Computed values

formula  symmetry  method  remark  net moment per formula unit [μB]
La2MnSiF4  P4/nmm  r2SCAN+U  -  0.00
GdCuCd  P-62m  HSE06  another spin order may be lower  7.61
FePSe  P21/c  r2SCAN  -  0.00
Mn2Bi3Sb3O14  R-3m  PBE+U  -  0.00
Fe8Pd3Pt2Ni3  Amm2  r2SCAN  another spin order may be lower  27.64
Mn3Si  Pm-3m  LDA  -  4.92
ZnCr2O4  Fd-3m  r2SCAN+U  -  0.00
TiMn6Al6  Imm2  r2SCAN  -  0.00
YNiAl2  Cmcm  r2SCAN  -  0.00
FePdPt  I4mm  r2SCAN  -  3.9
SmCu2Si2  I4/mmm  r2SCAN  4f moments left out  0.00
NaCu3Se2  C2/m  HSE06  -  0.00
TaMnPt6  P4/mmm  r2SCAN  -  4.94
Mn8Co10NiPd  I4/mmm  r2SCAN  another spin order may be lower  40.36
Co4CuIn5  P4/mmm  optB86b-vdW  another spin order may be lower  1.34
Y5Zr3N8  R-3m  r2SCAN  -  0.00
Cs5BaPd9Se12  Fmm2  r2SCAN  -  0.00
Sr2MnVO6  P4/mmm  PBEsol  another spin order may be lower  2.78
Co9P  P4/m  r2SCAN  -  16.15
KNa3WO5  C2/m  r2SCAN  -  0.00
NiTi2Te4  P21/m  r2SCAN  -  0.00
Cs3Lu2I9  P-3m1  PBE  -  0.00
Fe6Si2B  P-62m  r2SCAN  -  13.29
Cu3Au-type Ni3Pt  -  r2SCAN+rVV10  -  2.84